## Zr10AlSnSb4 (I422)
r²SCAN results
λ at the reflectance dip: 430 nm
reflectivity at the dip wavelength: 39 %

## orthorhombic Ca2SiO4(010)/rhombohedral RbLuSe2(10-14) interface
r²SCAN+rVV10 results
separation work: 0.929 J/m^2
shortest distance across the interface: 2.09 Å
interface dipole potential: -0.754 eV

## SnMoF6 (C2/m)
r²SCAN+U results
hole effective mass mh* at 4° from the (100) normal: 1.6 m_0
hole effective mass along the b axis: 4.6 m_0
mh* (4° from c): 4.8 m_0

## GeAs2Se4 (R-3m)
r²SCAN+rVV10 results
volume per atom: 23 Å³/atom